Calculated properties

Task: estimate the DFT-r2SCAN result for tetragonal Zn₄Y₃Ca [#123] (remark: metallic, and in good metals electrons carry most of the heat).
Answer: bulk over shear modulus 1.52, longitudinal sound speed 4.59 km/s, transverse sound speed 2.72 km/s, mean sound speed 3.01 km/s, Debye temperature 316 K and minimum lattice thermal conductivity 0.69 W/(m K)

Q: What does r2SCAN+rVV10 give for Dy6FeTe2 [P-62m] (remark: metallic, and in good metals electrons carry most of the heat)?
A: The bulk over shear modulus is 1.72, the longitudinal sound speed is 3.48 km/s, the transverse sound speed is 1.99 km/s, the mean sound speed is 2.21 km/s, the Debye temperature is 222 K and the minimum lattice thermal conductivity is 0.47 W/(m K).